Computed values

Compound, Space group, Functional, Result
CaPdGe3, "P2/m, no. 10", r2SCAN, volume of the unit cell (10 atoms) 201.5 Å³; volume per atom 20.15 Å³
NdRhTe, F-43m, r2SCAN+rVV10, cell volume V 289.2 Å³; number of atoms in the cell 12